Cr4Sn (I4/m); DFT-r2SCAN; conventional cell volume (Z = 2): 129.9 Å³
AgAlCd2Se4 (I-42m); DFT-HSE06; volume of the unit cell: 430.1 Å³; number of atoms in the cell: 16; volume per atom: 26.88 Å³
AgO4PZn (I-4); PBEsol+U; unit cell volume: 196.7 Å³; number of atoms in the cell: 14
Cd2MgO8Zn5 (P3m1); DFT-r2SCAN; unit cell volume (16 atoms): 205.2 Å³
Co2FeNi2 (R-3m); PET-OMat-S (machine-learned potential); cell volume V (hexagonal axes, Z = 3): 164.5 Å³
C3Ti2Zr (P-3m1); PET-MAD-S 1.6 (machine-learned potential); cell volume V (Z = 1): 67.28 Å³
Hf3O8Zr (Amm2); DFT-r2SCAN; unit-cell volume: 264.6 Å³; number of formula units Z: 2; volume per atom: 11.03 Å³
BaNpO6Ta (P-31c); DFT-r2SCAN; cell volume V: 303.3 Å³; number of formula units Z: 2; volume per atom: 16.85 Å³
Cu3Si (Pmm2); HISS; volume of the unit cell (4 atoms): 47.91 Å³; volume per atom: 11.98 Å³
Ag3Ca2In2 (C2/m); DFT-PBEsol; unit cell volume (Z = 2): 324.6 Å³
Ag2AlY3 (P4/mmm); DFT-PBEsol; cell volume V: 137.6 Å³; number of formula units Z: 1; volume per atom: 22.93 Å³
BeHg2ZnTe4 (Pmm2); DFT-r2SCAN; volume of the unit cell: 241.2 Å³; number of formula units Z: 1
AgAuSn2 (R3m); DFT-r2SCAN; volume of the conventional unit cell (hexagonal axes): 283.3 Å³; number of atoms in the cell: 12; volume per atom: 23.61 Å³
Ba8InSr2 (P-1); DFT-r2SCAN; unit-cell volume (11 atoms): 641.6 Å³
Sc4TeSe5 (C2); DFT-r2SCAN; unit cell volume: 507.3 Å³; number of formula units Z: 2
monoclinic double perovskite Lu2MnNiO6; r2SCAN+U; unit-cell volume (Z = 2): 210.6 Å³; volume per atom: 10.53 Å³
Mg3Pt2PdGa3 (P-62m); DFT-r2SCAN; unit-cell volume: 150.6 Å³; number of formula units Z: 1; volume per atom: 16.73 Å³
rock-salt KBr (Fm-3m); SevenNet-0+D3(BJ) (machine-learned potential); volume of the conventional unit cell (8 atoms): 281.1 Å³
AlO (Imm2); DFT-PBEsol; cell volume (Z = 4): 117.4 Å³
Ca3Sn4 (Immm); DFT-r2SCAN; unit-cell volume: 429.0 Å³; number of atoms in the cell: 14; volume per atom: 30.64 Å³
Mg3B2N4 (Ccce); DFT-HSE06; unit-cell volume: 1086 Å³; number of atoms in the cell: 72
AlO6Sc3 (R3); DFT-r2SCAN; unit cell volume (hexagonal axes): 323.6 Å³; number of atoms in the cell: 30
MoRh3Al2 (P4/mmm); DFT-r2SCAN; cell volume (6 atoms): 81.74 Å³
Cr2RuSe4 (P-1); DFT-r2SCAN; cell volume V: 289.5 Å³; number of formula units Z: 2